- Zn3GaBN4 (space group No. 9): PBE+D3(BJ) unit cell volume 441.5 Å³, number of atoms in the cell 36
- In4NSb3 (space group No. 156): r2SCAN+SOC unit cell volume 239.8 Å³, number of formula units Z 1
- ordered ZnSe0.5Te0.5 (space group No. 160): MACE-MPA-0 (machine-learned potential) unit cell volume (hexagonal axes, 12 atoms) 320.3 Å³
- Mg9PdSi10P20 (space group No. 82): r2SCAN meta-GGA unit cell volume 1653 Å³, number of formula units Z 2, volume per atom 20.66 Å³
- gamma-Si3N4 (space group No. 227): DFT (PBEsol) unit cell volume (56 atoms) 464.7 Å³
- Rh8Li3ZnGe4 (space group No. 139): GAM unit cell volume (Z = 2) 428.6 Å³
- AuAlF6 (space group No. 148): SevenNet-0 (machine-learned potential) unit cell volume (hexagonal axes, Z = 3) 310.4 Å³
- Nb3Mo3Al2 (space group No. 155): r2SCAN meta-GGA unit cell volume (hexagonal axes) 389.5 Å³, number of formula units Z 3